Calculated properties

Crystal & Space group & Method & Result \\
\hline
β-RbCuC$_2$ & - & r2SCAN meta-GGA & unit cell volume 99.48 Å³; number of formula units Z 1 \\
SrAl$_6$Zn$_4$ & P-6m2, No. 187 & vdW-DF-C09 & unit cell volume 197.5 Å³; number of formula units Z 1; volume per atom 17.96 Å³ \\